HSE06 predicts that the (10-10) surface of Mg2SiO4 in P-3m1 (ending in half a plane of Mg over 2 O, from the bulk band edges) has a valence band maximum below the vacuum level of 5.95 eV.